Simulation summary

Task: estimate the r2SCAN+DMFT at 600 K with a fixed double counting result for MnGe (P6₃/mmc).
Answer: proportion of states on the magnetic ions at the poorer edge of the DMFT band gap, defined as 0 if the gap is absent or set by a broad band 0.00 % and mean persistent Mn moment (DMFT) 2.86 Bohr magnetons

Q: What does r2SCAN+DMFT at 600 K with a fixed double counting give for thiospinel Ti₂MgS₄ (double counting: fixed, bands: r2scan, kelvin: 600)?
A: The proportion of states on the magnetic ions at the poorer edge of the DMFT band gap, defined as 0 if the gap is absent or set by a broad band is 0.00 %.

Task: estimate the r2SCAN+DMFT at 600 K with a fixed double counting result for AlBe₉Fe₉Si₈ (I4mm) (double counting: fixed, bands: r2scan, kelvin: 600).
Answer: proportion of states on the magnetic ions at the poorer edge of the DMFT band gap, defined as 0 if the gap is absent or set by a broad band 0.00 %

Task: estimate the r2SCAN+DMFT at 600 K with a fixed double counting result for ThCr2Si2-type Co₂BaAs₂ (I4/mmm) (double counting: fixed, bands: r2scan, kelvin: 600).
Answer: proportion of states on the magnetic ions at the poorer edge of the DMFT band gap, defined as 0 if the gap is absent or set by a broad band 0.00 %

Task: estimate the r2SCAN+DMFT at 600 K with a fixed double counting result for Ti3Mo (Pm-3n) (double counting: fixed, bands: r2scan, kelvin: 600).
Answer: proportion of states on the magnetic ions at the poorer edge of the DMFT band gap, defined as 0 if the gap is absent or set by a broad band 0.00 %

Task: estimate the PBEsol+DMFT at 600 K with a fixed double counting result for Ti₂ZrC₃ (P3̄m1).
Answer: proportion of states on the magnetic ions at the poorer edge of the DMFT band gap, defined as 0 if the gap is absent or set by a broad band 0.00 %

Task: estimate the r2SCAN+DMFT at 600 K with J = 1.1 eV and no U on the anions result for IrSc₂O₆ (P4₂/mnm) (j: 1.1, double counting: following, bands: r2scan, kelvin: 600).
Answer: proportion of states on the magnetic ions at the poorer edge of the DMFT band gap, defined as 0 if the gap is absent or set by a broad band 34 %

Q: What does PBEsol+DMFT at 600 K with a fixed double counting give for CoW₂Ti (Fm3̄m) (double counting: fixed, bands: pbesol, kelvin: 600)?
A: The proportion of states on the magnetic ions at the poorer edge of the DMFT band gap, defined as 0 if the gap is absent or set by a broad band is 0.00 %.

Q: What does PBEsol+DMFT at 600 K with a fixed double counting give for Co₂Fe₇ (P3̄m1)?
A: The proportion of states on the magnetic ions at the poorer edge of the DMFT band gap, defined as 0 if the gap is absent or set by a broad band is 0.00 %.

Task: estimate the r2SCAN+DMFT at 600 K with a fixed double counting result for TaTi₃C (C2/m).
Answer: proportion of states on the magnetic ions at the poorer edge of the DMFT band gap, defined as 0 if the gap is absent or set by a broad band 0.00 %

Task: estimate the r2SCAN+DMFT at 600 K result for VO (Pmmn) (double counting: following, kelvin: 600).
Answer: proportion of states on the magnetic ions at the poorer edge of the DMFT band gap, defined as 0 if the gap is absent or set by a broad band 92 %

Task: estimate the PBEsol+DMFT at 600 K with a fixed double counting result for KFe3 (R-3m).
Answer: proportion of states on the magnetic ions at the poorer edge of the DMFT band gap, defined as 0 if the gap is absent or set by a broad band 0.00 % and mean persistent Fe moment (DMFT) 2.20 Bohr magnetons

Q: What does PBEsol+DMFT at 600 K with a fixed double counting give for Co3ZnGa2 (P6/mmm)?
A: The proportion of states on the magnetic ions at the poorer edge of the DMFT band gap, defined as 0 if the gap is absent or set by a broad band is 0.00 %.

Q: What does PBEsol+DMFT at 600 K with a fixed double counting give for RuNiSc (Imma)?
A: The proportion of states on the magnetic ions at the poorer edge of the DMFT band gap, defined as 0 if the gap is absent or set by a broad band is 0.00 %.

Task: estimate the r2SCAN+DMFT at 600 K with a fixed double counting result for Al₁₅FeC₁₂ (R3m) (double counting: fixed, bands: r2scan, kelvin: 600).
Answer: proportion of states on the magnetic ions at the poorer edge of the DMFT band gap, defined as 0 if the gap is absent or set by a broad band 0.00 %

Q: What does r2SCAN+DMFT at 600 K with a fixed double counting give for Co₄Y₃CaC₄ (P4̄2m) (double counting: fixed, bands: r2scan, kelvin: 600)?
A: The proportion of states on the magnetic ions at the poorer edge of the DMFT band gap, defined as 0 if the gap is absent or set by a broad band is 0.00 %.